Simulation summary

* Au3Tl2Te2 (I213): r2SCAN r2SCAN square-wire resistivity ρ (w = 8 nm, T = 300 K) 101.8 micro-ohm cm
* NbMoSi4 (P4/mmm, No. 123): r2SCAN r2SCAN square-wire resistivity ρ (w = 8 nm, T = 300 K) 32.8 micro-ohm cm
* Ni9In6Ga2Sn (P6/mmm, No. 191): r2SCAN r2SCAN square-wire resistivity ρ (w = 8 nm, T = 300 K) 8.3 micro-ohm cm